First-principles data

formula; symmetry; method; remark; formation enthalpy [eV atom⁻¹]
TiTaNb2; P4mm; MACE-MPA-0 (machine-learned potential); -; 0.04
ordered ZnS0.5Se0.5; R3m; WC; doubtful: it includes the strain energy of another functional's geometry; -0.75
ZrTaNb2N4; P4mm; r2SCAN; -; -1.30
CsYTe2; R-3m; PET-OMAD-S (machine-learned potential); -; -1.41